Task: estimate the r2SCAN result for RbAcSiO₄ (space group Pnma, no. 62).
Answer: net moment 0.00 μB/formula unit

Task: estimate the MS0 result for γ-MnO₂ (space group C2/m, no. 12) (remark: not the ground state).
Answer: net moment 3.0 μB/formula unit

Task: estimate the r2SCAN result for stannite Cu₂ZnSnSe₄.
Answer: net moment 0.00 μB/formula unit

Task: estimate the r2SCAN result for Fe₅Pt₄ (space group I4/mmm, no. 139).
Answer: net moment 16.92 μB/formula unit

Q: What does r2SCAN give for LuCu₄Al₈ (space group I4/mmm, no. 139)?
A: The net moment is 0.00 μB/formula unit.

Task: estimate the r2SCAN result for Nb₂MnC₂ (space group P3̄m1, no. 164).
Answer: net moment 2.84 μB/formula unit

Q: What does r2SCAN give for GdPt₂In₅Sn₂ (space group I4/mmm, no. 139)?
A: The net moment is 0.00 μB/formula unit.

Q: What does MS2 give for CrS (space group C2/c, no. 15) (remark: in its own antiferromagnetic order)?
A: The net moment is 0.00 μB/formula unit.

Q: What does r2SCAN give for ScTa₃ (space group P4/nmm, no. 129)?
A: The net moment is 0.00 μB/formula unit.

Task: estimate the PBEsol result for Sc₂CdC (space group P4/nmm, no. 129).
Answer: net moment 0.00 μB/formula unit

Q: What does r2SCAN give for Zr₅N₇ (space group C2/m, no. 12)?
A: The net moment is 0.00 μB/formula unit.

Q: What does PBE+U give for Eu₂HfTiO₆ (space group Fm3̄m, no. 225) (remark: another spin order may be lower)?
A: The net moment is 14.0 μB/formula unit.

Task: estimate the r2SCAN result for La₆ScIn (space group P4/mmm, no. 123).
Answer: net moment 0.00 μB/formula unit

Q: What does r2SCAN give for CaAlSiF (space group P4/nmm)?
A: The net moment is 0.00 μB/formula unit.

Q: What does r²SCAN+rVV10 give for Mn₃Fe₃Ge₂ (space group R3̄m, no. 166) (remark: another spin order may be lower)?
A: The net moment is 14.65 μB/formula unit.

Task: estimate the PBE result for LiIrAuIn4 (space group P4/mmm).
Answer: net moment 0.00 μB/formula unit